Calculated properties

crystal, space group, system, method, coefficient of the T-linear term in the electronic heat capacity [mJ/(mol K²)]
Rh3Nb2Ta, P4/mmm, -, PBEsol+DMFT, 12.138
In4CoLa, Cmcm, -, PBEsol+DMFT, 8.040
V8N, P4_2/mnm, -, PBEsol+DMFT, 28.494
MoNi4, R-3m, -, PBEsol+DMFT, 62.80
Ir4Co, I4/m, "(110) surface, 4.2 Å film", PBEsol+DMFT, 30.240
CoNiS2, P-4m2, -, PBEsol+DMFT, 15.872
Al2Co7, P-3m1, -, PBEsol+DMFT, 227.88
In2CrZr3C2, P3m1, -, PBEsol+DMFT, 27.584